Computed values

r²SCAN+rVV10 predicts that Cu2Ge2Te3 (space group P32) has a density of 6.01 g/cm³, an energy above competing phases of 24 meV/atom, a cohesive energy of 3.49 eV/atom and a states at Fermi level of 0.07 per eV per atom.